Calculated properties

1. H6 Li1 Rb2 Rh1 [P-3m1, #164]: r2SCAN cell volume (Z = 1) 151.0 Å³, volume per atom 15.10 Å³
2. Cd1 Cu2 Sn1 Te4 [Pmn2_1, #31]: r2SCAN+rVV10 cell volume 475.4 Å³, number of formula units Z 2, volume per atom 29.71 Å³
3. Ag2 S3 Si1 [C2/m, #12]: r2SCAN+rVV10 cell volume (24 atoms) 514.8 Å³, volume per atom 21.45 Å³
4. ordered Sb2S1.5Te1.5 [C2/m, #12]: optB86b-vdW cell volume (20 atoms) 582.5 Å³
5. Fe2 Ga1 Mn1 [Fm-3m, #225]: B3LYP cell volume 225.9 Å³, number of formula units Z 4
6. Ba2 S6 Sn1 Sr3 [C2, #5]: SOGGA cell volume 665.4 Å³, number of atoms in the cell 24
7. Ag1 La1 O1 Te1 [P3m1, #156]: PBEsol cell volume (Z = 1) 100.5 Å³, volume per atom 25.12 Å³
8. Cl3 Y1 [P6_3/m, #176]: r2SCAN+rVV10 cell volume 188.0 Å³, number of atoms in the cell 8
9. Cu1 La1 Sb1 [P-6m2, #187]: BEEF-vdW cell volume 75.94 Å³, number of formula units Z 1
10. TiPtS3Se [Pm]: r2SCAN+rVV10 cell volume (Z = 1) 119.8 Å³
11. Mo2 S5 Se1 Ta1 [P3m1, #156]: rVV10 cell volume (Z = 1) 174.0 Å³, volume per atom 19.34 Å³
12. C2 N2 Te2 [P2_12_12_1, #19]: HSE06+D3 cell volume 600.2 Å³, number of atoms in the cell 24
13. P2 Sr1 Zn2 [P-3m1, #164]: r2SCAN cell volume (5 atoms) 102.3 Å³
14. Hf1 N2 Zr1 [R-3m, #166]: PBEsol cell volume (hexagonal axes) 139.2 Å³, number of formula units Z 3, volume per atom 11.60 Å³
15. Mg2PtAg [Fm-3m]: SCAN cell volume (Z = 4) 257.2 Å³
16. ordered Sn0.125Si0.875 [Pm, #6]: PET-OMat-S (machine-learned potential) cell volume 176.5 Å³, number of atoms in the cell 8
17. Ga1 N4 Sc2 Y1 [Pm, #6]: r2SCAN+SOC cell volume 111.6 Å³, number of atoms in the cell 8
18. Ir4 Pd5 [I4/mmm, #139]: PET-OMat-S (machine-learned potential) cell volume 266.4 Å³, number of formula units Z 2
19. Ag2 As2 Fe1 Mn3 Ni3 O24 P4 Pt1 [C2, #5]: r2SCAN+U cell volume (80 atoms) 931.2 Å³, volume per atom 11.64 Å³
20. Au1 La1 Pb2 Pt1 [P4/nmm, #129]: PBEsol cell volume 245.3 Å³, number of atoms in the cell 10, volume per atom 24.53 Å³
21. Al1 In2 [P2_1/m, #11]: r2SCAN cell volume 1804 Å³, number of atoms in the cell 78, volume per atom 23.13 Å³
22. Al3C [R-3m]: PET-OMat-S (machine-learned potential) cell volume (hexagonal axes, Z = 3) 163.4 Å³
23. C16H24Cl2N2O4 [P-1, #2]: PET-OMAD-S+D3(BJ) (machine-learned potential) cell volume (48 atoms) 398.5 Å³, volume per atom 8.303 Å³
24. O7 Sc3 Ta1 [C222_1, #20]: r2SCAN cell volume 512.6 Å³, number of formula units Z 4, volume per atom 11.65 Å³
25. Ir2 Mg5 [P6_3/mmc, #194]: r2SCAN cell volume (28 atoms) 503.7 Å³
26. C1 Li2 Lu1 O2 Sc1 [P2_1/m, #11]: r2SCAN cell volume 153.7 Å³, number of formula units Z 2
27. Ge1 Hf1 O4 [P-42_1m, #113]: r2SCAN cell volume (Z = 2) 130.9 Å³, volume per atom 10.91 Å³
28. Hf1 Nb1 O4 [P-42_1m, #113]: r2SCAN cell volume (12 atoms) 145.8 Å³
29. C2 Li1 N2 Na1 [Pmc2_1, #26]: PET-OMat-S+D3(BJ) (machine-learned potential) (remark: doubtful: it relaxed to a cell whose proportions differ from the given one's by over 8%) cell volume 223.6 Å³, number of atoms in the cell 12
30. RuInF6 [R-3m]: HSE06 (remark: not the ground state) cell volume (hexagonal axes) 417.1 Å³, number of formula units Z 3, volume per atom 17.38 Å³
31. Al2 Cu2 Pd3 Pt1 [Fmm2, #42]: HSE06 cell volume 438.7 Å³, number of atoms in the cell 32
32. Cd1 Cs2 I6 Sn1 [P4/m, #83]: PBE cell volume (Z = 1) 461.7 Å³, volume per atom 46.17 Å³